First-principles data

| compound | symmetry | functional | remark | result |
|---|---|---|---|---|
| Cd₃ZnTe₄ | No. 115 | DFT (PBEsol) | - | cell volume V 260.6 Å³; number of formula units Z 1; volume per atom 32.57 Å³ |
| WCrMo | No. 42 | DFT (r2SCAN) | - | cell volume V 172.5 Å³; number of atoms in the cell 12; volume per atom 14.38 Å³ |
| nickel gallium sulfide | No. 164 | DFT (PBE) | - | cell volume V 150.6 Å³; number of atoms in the cell 7 |
| TaNbNi2Si4 | P4mm | hybrid DFT (HSE06) | doubtful | cell volume V 108.7 Å³; number of formula units Z 1 |
| TcMn6Ir6 | P4/mmm | DFT (r2SCAN) | - | cell volume V 358.5 Å³; number of atoms in the cell 26 |
| Nb₃TiC₂Ge₂ | No. 156 | r²SCAN+SOC | - | cell volume V (8 atoms) 112.8 Å³; volume per atom 14.09 Å³ |
| krypton | No. 194 | DFT-LDA | - | cell volume V 75.51 Å³; number of atoms in the cell 2; volume per atom 37.75 Å³ |
| BaTh3Ir4 | Pmmn | DFT (PBE) | - | cell volume V (Z = 2) 400.0 Å³; volume per atom 25.00 Å³ |
| La₂Au₂Ga | No. 127 | PET-MAD-S 1.6 (machine-learned potential) | - | cell volume V (Z = 2) 257.8 Å³; volume per atom 25.78 Å³ |
| rhombohedral rubidium germanium bromide | No. 160 | DFT (PBE) | - | cell volume V (hexagonal axes, Z = 3) 567.3 Å³; volume per atom 37.82 Å³ |
| GeSc₂S₂Te₂ | No. 25 | DFT (r2SCAN) | - | cell volume V (14 atoms) 354.8 Å³ |
| Er₇Au₂ | No. 15 | DFT (r2SCAN) | - | cell volume V 1005 Å³; number of atoms in the cell 36; volume per atom 27.91 Å³ |
| HgTlInPbBr₄ | No. 8 | DFT (PBEsol) | - | cell volume V 506.1 Å³; number of formula units Z 2 |
| YMg₃Co₈ | No. 160 | DFT (r2SCAN) | - | cell volume V (hexagonal axes) 500.4 Å³; number of atoms in the cell 36 |
| CaF2 | P63/mmc | DFT (PBEsol) | - | cell volume V (6 atoms) 71.93 Å³ |
| ErPt₅ | No. 65 | SevenNet-l3i5 (machine-learned potential) | - | cell volume V (12 atoms) 221.0 Å³ |